First-principles data

At the phonons alone in r²SCAN, at 300 K level, Y<sub>2</sub>GaAl<sub>5</sub> (space group P4/mmm, no. 123) (spin-orbit: if heavy) shows a phonon-limited electrical resistivity at 300 K (r2SCAN, including any spin-orbit correction) of 10.83 μΩ·cm and a r2SCAN electron mean free path at 300 K, including any spin-orbit correction of 13.7 nm.